Computed values

With r²SCAN+rVV10, we obtain for CaHfSb2 (space group R-3m) a V/N of 27.6 Å^3/atom.

Calculations on F replacing S in 3R-moly disulfide (3a (0, 0, 0.42)) with r²SCAN+rVV10 with HSE06 band edges yield a zero-phonon line (ZPL) for electron capture at q = +1 of 0.73 eV, a Franck–Condon relaxation energy on electron trapping by the +1 charge state of 0.23 eV, a ⟨ħω⟩ (e⁻ capture, initial q = +1) of 18 meV, a lower bound on the Huang–Rhys factor S for electron capture in charge state +1 of 12.7, a classical ΔE$_b$ for nonradiative electron capture at charge +1 of 0.27 eV and an emission peak energy for radiative electron capture in charge state +1 of 0.50 eV.